We ran HSE06 hybrid DFT on CdCuS4SiTl (space group #144) (temperature: 300) and found that its c-axis lattice thermal conductivity at 300 K from the Boltzmann transport equation with HSE06 is 0.61 W/m-K.
When palladium(II) selenate (space group #15) (temperature: 300) is calculated with HSE06 hybrid DFT, the c-axis lattice thermal conductivity at 300 K from the Boltzmann transport equation with HSE06 is 7.55 W/m-K.
When γ-dicalcium germanate (temperature: 300) is calculated with HSE06 hybrid DFT, the c-axis lattice thermal conductivity at 300 K from the Boltzmann transport equation with HSE06 is 7.45 W/m-K. In experiments on Ca2GeO4 (cunyite, Pnma), the thermal conductivity is 0.03 W/(cm K) (298 K, Cr4+-doped laser crystal).
We ran HSE06 hybrid DFT on BGeLiS4 (space group #82) (temperature: 300, grain: 20) and found that its c-axis lattice thermal conductivity at 300 K from the Boltzmann transport equation with HSE06 is 14.12 W/m-K.